DFT results

formula & space group & case & functional & result \\
\hline
Cr1 Mo3 V4 & P4/mmm, tetragonal & - & r2SCAN & DOS at the Fermi level 0.78 per eV per atom \\
As1 Ga2 N1 & Cm, monoclinic & neutral Ga vacancy (next to 1 N), 32 atoms per supercell & PBEsol & average DOS within approximately ±0.4 eV of the Fermi level 0.164 states/eV per atom \\
Ir1 Ta2 & I4/mmm, tetragonal & - & MS2 & average DOS within approximately ±0.2 eV of the Fermi level 0.920 states/eV per atom; ⟨vF⟩ 3.881 10⁵ m/s \\
ordered Fe5Ga0.5Al2.5 & I422, tetragonal & - & r2SCAN & relative change in magnetic moment per unit volumetric strain, (dM/M)/(dV/V) 0.71; K 138 GPa \\
Ce1 F6 Na1 Rb2 & I4/m, tetragonal & - & r²SCAN+U & minimum Na–F interatomic distance 2.28 Å; minimum Ce–F interatomic distance 2.29 Å; minimum Rb–F interatomic distance 2.89 Å \\
O6 Te1 W1 & P2/m, monoclinic & - & PET-OMat-S (machine-learned potential) & E − E(Cmmm ordering) 6.748 meV per atom \\
CaCdSn2Se4 & P2/m & Dy on Ca's site, in the growth that favours it most & r²SCAN+rVV10 with HSE06 band edges & E_form (EF at midgap) -0.18 eV \\
Mn1 Rb1 S3 Th1 & Cmcm, orthorhombic & - & r²SCAN+rVV10 & DOS at the Fermi level 0.20 per eV per atom \\